Within r2SCAN-L, Ba3IrO6 (space group Fm-3m) is found to have a volume of the conventional unit cell of 686.0 Å³ and a number of atoms in the cell of 40.
Within r2SCAN meta-GGA, CdCuCsSe₂ (space group Cmme) is found to have a volume of the conventional unit cell (Z = 4) of 600.8 Å³ and a volume per atom of 30.04 Å³.
AgAsS₂O₈ (space group R3̄) was studied in r2SCAN meta-GGA, where its volume of the conventional unit cell (hexagonal axes, Z = 3) equals 439.9 Å³.
CoMn₃La₂Ge₄ (space group C222) was studied in DFT (PBEsol), where its volume of the conventional unit cell equals 344.9 Å³ and its number of atoms in the cell equals 20.
AuAg₅La₄ (space group Amm2) was studied in HISS, where its volume of the conventional unit cell equals 537.8 Å³ and its number of formula units Z equals 2.
Ir₄Fe (space group R3̄m) was studied in DFT-LDA, where its volume of the conventional unit cell (hexagonal axes, 15 atoms) equals 200.5 Å³.
B2 NpTe was studied in r2SCAN+rVV10, where its volume of the conventional unit cell (Z = 1) equals 56.02 Å³ and its volume per atom equals 28.01 Å³.
AlScBiLaO₆ (space group I4̄) was studied in SevenNet-0 (machine-learned potential), where its volume of the conventional unit cell (Z = 2) equals 243.6 Å³.
Ag₃TlO₃ (space group P2/c) was studied in r2SCAN meta-GGA, where its volume of the conventional unit cell (Z = 2) equals 223.9 Å³ and its volume per atom equals 15.99 Å³.
Within SevenNet-0 (machine-learned potential), Sc₂Zn₂O₅ (space group P6₃/mmc) is found to have a volume of the conventional unit cell of 227.8 Å³ and a number of formula units Z of 2.
Zn₃Cd₃S₄Se₂ (space group P3m1) was studied in r2SCAN meta-GGA, where its volume of the conventional unit cell (12 atoms) equals 282.0 Å³.
Within DFT (PBEsol), VGaO₄ (space group I4̄) (remark: doubtful: two programs disagree under PBEsol) is found to have a volume of the conventional unit cell (12 atoms) of 244.7 Å³.
B4TeO8 (space group C2/c) was studied in r2SCAN meta-GGA, where its volume of the conventional unit cell equals 450.8 Å³, its number of atoms in the cell equals 52 and its volume per atom equals 8.670 Å³.
Within HSE06 hybrid DFT, BaNiF4 (space group Cmc21) is found to have a volume of the conventional unit cell of 356.9 Å³ and a number of formula units Z of 4.
Mg3Pd (space group P63cm) was studied in r2SCAN meta-GGA, where its volume of the conventional unit cell equals 458.2 Å³ and its number of formula units Z equals 6.
Hf2TiAg (space group P4/mmm) was studied in HSE06 hybrid DFT, where its volume of the conventional unit cell equals 79.31 Å³ and its number of formula units Z equals 1.